| formula | symmetry | functional | remark | result |
|---|---|---|---|---|
| Cr3TiTe6 | P-31c | DFT-r2SCAN | - | net magnetic moment 10.04 μB/formula unit |
| Fe3GaB4 | Pmmm | DFT-r2SCAN | - | net magnetic moment 5.4 μB per formula unit |
| Ca3PCl3 perovskite | - | DFT-r2SCAN | - | magnetic moment 0.00 μB/formula unit |
| K2PdC2 | Immm | DFT-r2SCAN | - | magnetic moment 0.00 μB/formula unit |
| Li3TeF | Pm-3m | DFT-r2SCAN | - | net moment per formula unit 0.00 μB |
| Ca2PN3 | Cmce | DFT-r2SCAN | - | net moment per formula unit 0.00 μB |
| intermetallic ThCu2Zn9 | I41/amd | DFT-r2SCAN | - | net magnetic moment 0.00 μB per formula unit |
| Co3Pt4Ni2 | C2/m | DFT-HSE06 | - | total magnetic moment 9.60 μB per formula unit |
| tantalum technetium silicide (TaTc2Si) | Cmcm | DFT-r2SCAN | - | net moment per formula unit 0.00 μB |
| intermetallic Sc12Ni6Cu | Im-3 | DFT-r2SCAN | - | magnetic moment 3.25 μB per formula unit |
| VCr2CAs | Cmcm | DFT-r2SCAN | - | total magnetic moment per formula unit 0.00 μB |
| zirconium vanadium sulfide (ZrVS4) | Pc | DFT-PBEsol | another spin order may be lower | net magnetic moment 1.00 μB/formula unit |
| hafnium molybdenum nitride (Hf3MoN6) | P21/c | DFT-r2SCAN | - | total magnetic moment 0.00 μB per formula unit |
| sodium niobium selenide (Na3NbSe4) | C2 | r²SCAN+rVV10 | - | magnetic moment 0.00 μB per formula unit |
| intermetallic Co2NiAl | Pmmm | r²SCAN+rVV10 | another spin order may be lower | magnetic moment 3.62 μB/formula unit |
| Cs2SrCdI6 | P-3m1 | r²SCAN+rVV10 | - | total magnetic moment per formula unit 0.00 μB |
| NbF4 (niobium tetrafluoride) | I4/mmm | r²SCAN+rVV10 | - | total magnetic moment per formula unit 0.00 μB |
| HfVSn2S8 | P3m1 | rev-vdW-DF2 | another spin order may be lower | net magnetic moment per f.u. 1.01 Bohr magnetons |
| iron cobalt boride (Fe2CoB2) | P4/mbm | DFT-r2SCAN | - | magnetic moment per formula unit 6.27 μB |
| strontium tantalum oxide (SrTa3O4) | C2/m | DFT-r2SCAN | - | net magnetic moment 0.00 μB/formula unit |
| K4P2O7 (potassium pyrophosphate) | P63/mmc | DFT-HSE06 | - | net moment per formula unit 0.00 μB |
| molybdenum rhenium sulfide (MoRe2S4) | P-1 | DFT-r2SCAN | - | magnetic moment 0.00 μB per formula unit |
| lithium magnesium phosphide (LiMgP) | Pnma | r²SCANh | - | total spin moment 0.00 μB/formula unit |
| Rb6PtGe2O2S6 | P21/c | rev-vdW-DF2 | - | M_tot 0.00 μB per formula unit |
| Ru3Al2Co7 | P3m1 | BEEF-vdW | another spin order may be lower | magnetic moment 6.96 μB/formula unit |
| thallium hafnium oxide (Tl2HfO3) | Cmc21 | DFT-r2SCAN | - | net moment 0.00 μB/formula unit |
| CdZn3S4 | I-42m | DFT-HSE06 | - | magnetic moment 0.00 μB/formula unit |
| barium rhenium chromium oxide (Ba2ReCrO6) | I4/mmm | DFT-r2SCAN | - | net magnetic moment 0.00 μB per formula unit |
| magnesium vanadium oxide (Mg6V2O9) | R-3 | DFT-r2SCAN | the magnetic order is undecided | net magnetic moment 0.00 μB/formula unit |
| LaAlGe (lanthanum aluminum germanide) | I41md | DFT-PBE | - | magnetic moment 0.00 μB per formula unit |
| Li4Fe3Ti3Nb2O16 | P1 | DFT-r2SCAN | - | total magnetic moment 0.00 μB per formula unit |
| TlGeTe2 | I4/mcm | r²SCAN+rVV10 | - | magnetic moment per formula unit 0.00 μB |